Simulation summary

[r²SCAN] CdBiAs (space group P3m1): volume of the conventional unit cell (3 atoms) = 79.63 Å³, volume per atom = 26.54 Å³
[r²SCAN] LiMo2O4 (space group P-1): volume of the conventional unit cell (14 atoms) = 150.1 Å³
[r²SCAN] carborundum (SiC) (space group P3m1): volume of the conventional unit cell = 103.3 Å³, number of formula units Z = 5
[GAM] AlCo10Ti (space group Imm2) (remark: doubtful): volume of the conventional unit cell (24 atoms) = 278.6 Å³
[PBEsol] KLu2FeSe6 (space group R-3): volume of the conventional unit cell (hexagonal axes) = 780.5 Å³, number of atoms in the cell = 30
[PBEsol] FeS4Ti2 (space group Fd-3m) (remark: not the ground state): volume of the conventional unit cell (Z = 8) = 964.3 Å³
[PBEsol] fcc nickel: volume of the conventional unit cell = 41.52 Å³, number of atoms in the cell = 4
[r²SCAN] Ba2GaVO6 (space group Fm-3m): volume of the conventional unit cell = 491.2 Å³, number of atoms in the cell = 40
[r²SCAN] Co (space group Fm-3m): volume of the conventional unit cell = 43.72 Å³, number of atoms in the cell = 4
[LDA] ordered In0.75Ga0.25Se0.75S0.25 (space group P3m1): volume of the conventional unit cell (8 atoms) = 210.6 Å³
[HSE06+D3] GeMg5S6 (space group P-3m1): volume of the conventional unit cell (Z = 1) = 206.3 Å³
[SevenNet-l3i5 (machine-learned potential)] trititanium aluminide (Ti3Al) (space group I4/mmm): volume of the conventional unit cell (Z = 2) = 134.0 Å³